According to r2SCAN meta-GGA, ThNiP (#71) has a unit cell volume (12 atoms) of 222.2 Å³.
At the GGA-PBEsol level, BaCaZrSnO6 (#216) shows a unit cell volume of 557.1 Å³ and a number of formula units Z of 4.
According to GGA-PBE, elemental silicon-III has a unit cell volume of 295.4 Å³, a number of atoms in the cell of 16 and a volume per atom of 18.46 Å³.
According to r2SCAN meta-GGA, Nb2C3 (#63) has a unit cell volume of 203.7 Å³ and a number of atoms in the cell of 20.
At the MACE-MPA-0 (machine-learned potential) level, MgInAlO4 (#160) shows a unit cell volume (hexagonal axes, Z = 3) of 242.3 Å³ and a volume per atom of 11.54 Å³.
According to r2SCAN meta-GGA, Pd7InBi2As2 (#12) has a unit cell volume (24 atoms) of 462.2 Å³ and a volume per atom of 19.26 Å³.
According to r2SCAN meta-GGA, CaZr3P4 (R-3m) has a unit cell volume (hexagonal axes, Z = 3) of 475.4 Å³.
At the r2SCAN meta-GGA level, K (elemental potassium) (#229) shows a unit cell volume of 152.9 Å³ and a number of atoms in the cell of 2.
At the vdW-DF-cx level, TiN (titanium(III) nitride) shows a unit cell volume of 74.80 Å³ and a number of atoms in the cell of 8.
According to r²SCAN+U+rVV10, CoHPO3·H2O (Pca21) has a unit cell volume of 704.2 Å³, a number of atoms in the cell of 72 and a volume per atom of 9.780 Å³.
According to r²SCAN+U, Tl2NiGeO6 (#12) has a unit cell volume (Z = 2) of 223.6 Å³.
At the r2SCAN meta-GGA level, Nd2Si2O7 (neodymium pyrosilicate) (#12) shows a unit cell volume (22 atoms) of 311.7 Å³.